DFT results

r2SCAN gives Li₄MgSb₂ (space group R3̄m) a unit cell volume (hexagonal axes) of 422.7 Å³ and a number of atoms in the cell of 21.

SCAN+rVV10 predicts that ZrTaNb₂ (space group Fm3̄m) has a unit cell volume of 298.4 Å³ and a number of atoms in the cell of 16.

MACE-MPA-0 (machine-learned potential) predicts that K3WS4 (space group I-43m) has a unit cell volume of 485.3 Å³ and a number of formula units Z of 2.

r²SCAN+rVV10 predicts that BaSr3Sb2O (space group I4mm) has a unit cell volume of 442.1 Å³ and a number of atoms in the cell of 14.

r2SCAN gives Ag₅Au₄Sn (space group P1̄) a unit cell volume (Z = 1) of 179.4 Å³ and a volume per atom of 17.94 Å³.

PBE+D3(BJ) predicts that Ga₃Al₂InN₆ (space group P31m) has a unit cell volume of 140.7 Å³ and a number of formula units Z of 1.

r2SCAN gives FeIrPt₂ (space group Cmmm) a unit cell volume of 115.2 Å³, a number of formula units Z of 2 and a volume per atom of 14.40 Å³.

r2SCAN predicts that MgZn4Se5 (space group Cmc21) has a unit cell volume of 937.6 Å³ and a number of atoms in the cell of 40.

PBEsol predicts that La₅AgS₈ (space group F4̄3m) has a unit cell volume (Z = 4) of 1628 Å³.

PBE+D4 gives RbNa3Br4 (space group Pm-3m) a unit cell volume of 255.6 Å³ and a number of formula units Z of 1.

PET-OMat-S (machine-learned potential) gives In₂AsP (space group Cm) a unit cell volume of 224.3 Å³, a number of formula units Z of 2 and a volume per atom of 28.04 Å³.

HSE12s gives MgYAu2 (space group P4/mmm) a unit cell volume of 82.72 Å³ and a number of atoms in the cell of 4.

r2SCAN predicts that Ni₅IrGa₆ (space group C2/m) has a unit cell volume (24 atoms) of 295.7 Å³ and a volume per atom of 12.32 Å³.

PET-MAD-S 1.6 (machine-learned potential) predicts that Ta₆CN₂ (space group P312) has a unit cell volume (9 atoms) of 121.1 Å³ and a volume per atom of 13.45 Å³.

PBE+D3(BJ) predicts that V2S3Te (space group P3m1) has a unit cell volume of 108.7 Å³, a number of formula units Z of 1 and a volume per atom of 18.12 Å³.

r²SCAN+U+rVV10 predicts that SrCoCl₄ (space group I4₁/a) has a unit cell volume (Z = 4) of 599.3 Å³.

RPBE gives 2H-SiGe a unit cell volume of 90.20 Å³ and a number of atoms in the cell of 4.

r2SCAN predicts that La2Rh4Bi3 (space group Cmce) has a unit cell volume (36 atoms) of 793.4 Å³.

PBEsol gives Zr5Au4Co (space group P4/mmm) a unit cell volume (10 atoms) of 183.0 Å³.

r2SCAN predicts that Mn3IrH (space group R-3m) has a unit cell volume (hexagonal axes) of 518.4 Å³ and a number of atoms in the cell of 45.

r2SCAN gives LiBaCu2Sb2 (space group P-3m1) a unit cell volume (Z = 1) of 137.4 Å³.

r2SCAN gives K₂SnH₂S₃ (space group P1) a unit cell volume (8 atoms) of 195.0 Å³.

r²SCAN+rVV10 gives Al2Te2Se (space group Cc) a unit cell volume (Z = 4) of 595.6 Å³ and a volume per atom of 29.78 Å³.

rev-vdW-DF2 gives beta-GaS (space group P63/mmc) a unit cell volume of 173.4 Å³, a number of formula units Z of 4 and a volume per atom of 21.67 Å³.

PBEsol predicts that V₂Fe₃Al (space group P4/mmm) has a unit cell volume (Z = 1) of 68.07 Å³.

RPBE predicts that LiZnPO4 (space group Cc) has a unit cell volume of 2928 Å³ and a number of atoms in the cell of 224.

r2SCAN predicts that SrHgIn₂Ge (space group I4mm) has a unit cell volume (10 atoms) of 265.8 Å³.

r2SCAN predicts that Li₂Ca₂Cu₁₅ (space group R3̄m) has a unit cell volume (hexagonal axes) of 781.5 Å³ and a number of formula units Z of 3.

PBE+D3(BJ) predicts that BaBiO₂Br (space group I4mm) has a unit cell volume of 228.9 Å³, a number of formula units Z of 2 and a volume per atom of 22.89 Å³.

PBEsol predicts that VGe₂ (vanadium digermanide) (space group P6₂22) has a unit cell volume of 128.6 Å³ and a number of formula units Z of 3.

r2SCAN predicts that gamma-bismuth triborate (space group P2₁/c) has a unit cell volume of 366.0 Å³, a number of formula units Z of 4 and a volume per atom of 9.150 Å³.

PBEsol predicts that Ta2CrC2 (space group R-3m) has a unit cell volume (hexagonal axes, 15 atoms) of 173.5 Å³.